When Pd12AgB4 (Im-3) is calculated with r2SCAN, the shear modulus is 27.2 GPa, the modulus of elasticity is 77.1 GPa, the lateral contraction ratio ν is 0.42, the volumetric mass density is 10.1 g/cm3, the B is 161 GPa and the A^U is 6.4.

We ran r2SCAN on ordered HfIn0.8Al0.2 (P4/mmm) and found that its density of states at the Fermi level with spin-orbit coupling is 0.57 per eV per atom.

When K3EuSi3O8(OH)2 (Pnma) is calculated with r2SCAN shifted to the HSE06 gap, the refractive index along the a axis at 589 nm is 1.56, the refractive index along the b axis at 589 nm is 1.53 and the refractive index nc at 589 nm is 1.54.

When glassy 53HfO2-47MgO (mol%) is calculated with r2SCAN+rVV10 (remark: a learned potential made the glass), the isochoric specific heat capacity from harmonic phonons at 100 K is 0.138 J/g·K, the isochoric specific heat capacity from harmonic phonons at 150 K is 0.218 J/g·K, the isochoric specific heat capacity from harmonic phonons at 200 K is 0.282 J/g·K, the isochoric specific heat capacity from harmonic phonons at 250 K is 0.329 J/g·K, the isochoric specific heat capacity from harmonic phonons at 300 K is 0.364 J/g·K and the isochoric specific heat capacity from harmonic phonons at 400 K is 0.407 J/g·K.